First-principles data

Within r2SCAN+rVV10, Cu2GaTe2Se (space group No. 9) is found to have an occupied Te 5s band center relative to the Fermi level of -11.51 eV, a per-atom electron population of the occupied Te(5p) states of 4.5, an occupied Te 5p band center relative to the Fermi level of -3.01 eV, a per-atom electron population of the occupied Se(4p) states of 4.6 and an occupied Se 4p band center relative to the Fermi level of -3.81 eV.
Within r2SCAN+rVV10, Cs2HgU3S8 (space group No. 8) is found to have an occupied U 5f band center relative to the Fermi level of -1.33 eV, a per-atom electron population of the occupied S(3p) states of 4.5 and an occupied S 3p band center relative to the Fermi level of -2.63 eV.
Within r2SCAN meta-GGA, La2AgC (space group Cmcm) is found to have an occupied C 2p band center relative to the Fermi level of -1.61 eV.
Within r2SCAN+rVV10, K4LiCe3Se8 (space group No. 166) is found to have an occupied Se 4p band center relative to the Fermi level of -1.97 eV.
Within r2SCAN meta-GGA, LaCuAs2 (space group No. 129) is found to have an occupied As 4s band center relative to the Fermi level of -10.71 eV, a per-atom electron population of the occupied As(4p) states of 3.7 and an occupied As 4p band center relative to the Fermi level of -2.86 eV.
Hg3UBr6 (space group No. 58) was studied in r2SCAN+rVV10, where its occupied Br 4p band center relative to the Fermi level equals -2.89 eV.
Ag5Si2Te7 (space group No. 5) was studied in r2SCAN+rVV10, where its occupied Te 5p band center relative to the Fermi level equals -2.75 eV.
La6Sb2TeSe3 (space group C2/m) was studied in r2SCAN+rVV10, where its occupied Sb 5p band center relative to the Fermi level equals -2.40 eV, its per-atom electron population of the occupied Te(5s) states equals 1.6, its occupied Te 5s band center relative to the Fermi level equals -12.12 eV, its per-atom electron population of the occupied Te(5p) states equals 4.4, its occupied Te 5p band center relative to the Fermi level equals -3.84 eV and its per-atom electron population of the occupied Se(4p) states equals 4.5.
Within r2SCAN+rVV10, Cs2InBi2 (space group No. 12) is found to have an occupied Bi 6s band center relative to the Fermi level of -10.65 eV, a per-atom electron population of the occupied Bi(6p) states of 3.8 and an occupied Bi 6p band center relative to the Fermi level of -1.85 eV.
LaCoAs2 (space group P4/nmm) was studied in r2SCAN meta-GGA, where its occupied As 4s band center relative to the Fermi level equals -11.13 eV, its per-atom electron population of the occupied As(4p) states equals 3.5 and its occupied As 4p band center relative to the Fermi level equals -3.42 eV.
Cu2Sb2S5 (space group No. 12) was studied in r2SCAN+rVV10, where its occupied S 3p band center relative to the Fermi level equals -3.15 eV.
Within r2SCAN+rVV10, Cu5Sn2Te7 (space group No. 5) is found to have an occupied Te 5s band center relative to the Fermi level of -11.68 eV, a per-atom electron population of the occupied Te(5p) states of 4.5 and an occupied Te 5p band center relative to the Fermi level of -3.23 eV.
Within r2SCAN+rVV10, K3Ce3InSe8 (space group R-3m) is found to have an occupied In 5s band center relative to the Fermi level of -5.71 eV, a per-atom electron population of the occupied In(5p) states of 1.6, a per-atom electron population of the occupied Se(4p) states of 4.7 and an occupied Se 4p band center relative to the Fermi level of -2.13 eV.
Ag2GaTeSe4 (space group No. 1) was studied in r2SCAN+rVV10, where its occupied Te 5s band center relative to the Fermi level equals -11.31 eV, its per-atom electron population of the occupied Te(5p) states equals 3.6, its occupied Te 5p band center relative to the Fermi level equals -3.57 eV, its per-atom electron population of the occupied Se(4p) states equals 4.5 and its occupied Se 4p band center relative to the Fermi level equals -2.87 eV.
Within r2SCAN+rVV10, Y4InAsTe2 (space group P2/m) is found to have an occupied Te 5p band center relative to the Fermi level of -3.92 eV.
TlCuSnTe3 (space group No. 11) was studied in r2SCAN+rVV10, where its occupied Sn 5s band center relative to the Fermi level equals -7.46 eV, its per-atom electron population of the occupied Sn(5p) states equals 2.2, its per-atom electron population of the occupied Te(5s) states equals 1.8, its occupied Te 5s band center relative to the Fermi level equals -11.16 eV, its per-atom electron population of the occupied Te(5p) states equals 4.4 and its occupied Te 5p band center relative to the Fermi level equals -2.58 eV.
CaGaSb (space group No. 63) was studied in r2SCAN+rVV10, where its occupied Sb 5p band center relative to the Fermi level equals -2.54 eV.
Within r2SCAN meta-GGA, Zr4C2BiAs (space group No. 187) is found to have an occupied Bi 6p band center relative to the Fermi level of -3.49 eV, a per-atom electron population of the occupied As(4s) states of 1.5, an occupied As 4s band center relative to the Fermi level of -10.84 eV, a per-atom electron population of the occupied As(4p) states of 3.8 and an occupied As 4p band center relative to the Fermi level of -2.81 eV.
Within r2SCAN meta-GGA, ThPS (space group No. 129) is found to have an occupied S 3p band center relative to the Fermi level of -4.54 eV.
Within r2SCAN meta-GGA, YCo4As2 (space group No. 136) is found to have an occupied As 4p band center relative to the Fermi level of -4.50 eV.
Within r2SCAN meta-GGA, PaAs2 (space group No. 129) is found to have an occupied As 4p band center relative to the Fermi level of -3.06 eV.
Within r2SCAN meta-GGA, CuGe2As3 (space group Cc) is found to have an occupied As 4s band center relative to the Fermi level of -11.69 eV, a per-atom electron population of the occupied As(4p) states of 3.6 and an occupied As 4p band center relative to the Fermi level of -3.96 eV.
AuGeP2 (space group No. 122) was studied in r2SCAN meta-GGA, where its occupied P 3p band center relative to the Fermi level equals -3.89 eV.
LaBi2Sb2 (space group No. 63) was studied in r2SCAN+rVV10, where its occupied Bi 6p band center relative to the Fermi level equals -2.92 eV, its per-atom electron population of the occupied Sb(5s) states equals 1.6, its occupied Sb 5s band center relative to the Fermi level equals -9.15 eV, its per-atom electron population of the occupied Sb(5p) states equals 3.4 and its occupied Sb 5p band center relative to the Fermi level equals -2.53 eV.
Within r2SCAN+rVV10, Sr3In4Bi4 (space group No. 71) is found to have an occupied Bi 6p band center relative to the Fermi level of -2.42 eV.
Within r2SCAN+rVV10, TlCr2Se4 (space group No. 10) is found to have an occupied Se 4p band center relative to the Fermi level of -2.63 eV.
Within r2SCAN+rVV10, Ta2PdSe4S2 (space group C2/m) is found to have an occupied S 3p band center relative to the Fermi level of -3.71 eV.
Within r2SCAN+rVV10, Sr3SnBi3 (space group No. 62) is found to have an occupied Bi 6p band center relative to the Fermi level of -2.20 eV.
Ag4Te3S8 (space group No. 166) was studied in r2SCAN meta-GGA, where its occupied S 3p band center relative to the Fermi level equals -3.50 eV.
Within r2SCAN meta-GGA, Cu3InS4 (space group No. 121) is found to have an occupied S 3p band center relative to the Fermi level of -3.56 eV.
TiAsSe4 (space group No. 12) was studied in r2SCAN+rVV10, where its occupied Se 4p band center relative to the Fermi level equals -2.53 eV.
LaPd3Se4 (space group No. 223) was studied in r2SCAN meta-GGA, where its occupied Se 4p band center relative to the Fermi level equals -3.67 eV.